Q: What does r2SCAN give for L12 Pt$_{3}$Ni?
A: The total magnetic moment per formula unit is 0.00 μB.

Task: estimate the r2SCAN+U result for NiCs$_{3}$GeO$_{5}$ (Cc, monoclinic).
Answer: total magnetic moment per formula unit 0.00 μB

Task: estimate the r2SCAN result for PbRh$_{2}$Th$_{2}$ (Immm, orthorhombic).
Answer: total magnetic moment per formula unit 0.00 μB

Q: What does PBE give for Co$_{2}$YB$_{6}$ (Immm, orthorhombic)?
A: The total magnetic moment per formula unit is 0.00 μB.

Task: estimate the r2SCAN+U result for Ga$_{2}$Co$_{2}$O$_{5}$ (C2/m, monoclinic).
Answer: total magnetic moment per formula unit 0.00 μB

Q: What does optB86b-vdW give for In$_{2}$S$_{2}$Br (C2/m, monoclinic)?
A: The total magnetic moment per formula unit is 0.00 μB.

Task: estimate the r2SCAN result for pseudobrookite TiFe$_{2}$O$_{5}$.
Answer: total magnetic moment per formula unit 0.00 μB

Task: estimate the r2SCAN result for PNH2Br3 (P1).
Answer: total magnetic moment per formula unit 0.00 μB

Task: estimate the r2SCAN result for TiO(SO4) (Pnma).
Answer: total magnetic moment per formula unit 0.00 μB

Q: What does r2SCAN give for matlockite-type CaHCl?
A: The total magnetic moment per formula unit is 0.00 μB.

Task: estimate the r2SCAN result for Ni$_{4}$SbAs$_{3}$ (Cmcm, orthorhombic).
Answer: total magnetic moment per formula unit 0.00 μB

Task: estimate the r2SCAN+rVV10 result for VTe$_{3}$ (Cmcm, orthorhombic).
Answer: total magnetic moment per formula unit 0.00 μB

Q: What does PBE give for FeCrO$_{3}$ (R32, rhombohedral)?
A: The total magnetic moment per formula unit is 0.00 μB.

Q: What does r2SCAN give for Zr$_{6}$NS$_{8}$O$_{33}$F$_{9}$ (P1, triclinic)?
A: The total magnetic moment per formula unit is 0.00 μB.

Q: What does rSCAN give for RhTi$_{3}$ (Fm$\bar{3}$m, cubic) (remark: not the ground state)?
A: The total magnetic moment per formula unit is 2.85 μB.

Q: What does r2SCAN+D4 give for S2O3Cl3 (P-1)?
A: The total magnetic moment per formula unit is 0.00 μB.

Q: What does PBEsol+SOC give for CuF$_{3}$ (C2/m, monoclinic) (remark: other calculations of this phase find no net moment)?
A: The total magnetic moment per formula unit is 2.00 μB.

Q: What does vdW-DF3-opt2 give for Al2S3 (I41/amd)?
A: The total magnetic moment per formula unit is 0.00 μB.

Q: What does r2SCAN give for Rh$_{17}$V$_{36}$C$_{18}$Sb (P$\bar{6}$m2, hexagonal)?
A: The total magnetic moment per formula unit is 0.00 μB.

Q: What does r2SCAN give for CrAl$_{2}$Te$_{4}$ (I4/m, tetragonal)?
A: The total magnetic moment per formula unit is 4.00 μB.

Q: What does PBE+U give for ZnNi$_{4}$Li$_{3}$O$_{8}$ (R$\bar{3}$m, rhombohedral) (remark: another spin order may be lower)?
A: The total magnetic moment per formula unit is 4.99 μB.

Q: What does r2SCAN give for Nb2GeN (P63/mmc)?
A: The total magnetic moment per formula unit is 0.00 μB.

Q: What does r2SCAN give for Pt$_{2}$FeBa$_{7}$O$_{12}$ (R32, rhombohedral) (remark: another spin order may be lower)?
A: The total magnetic moment per formula unit is 4.00 μB.

Task: estimate the PBE result for RhNi$_{2}$Te$_{2}$ (P2$_{1}$/m, monoclinic).
Answer: total magnetic moment per formula unit 0.00 μB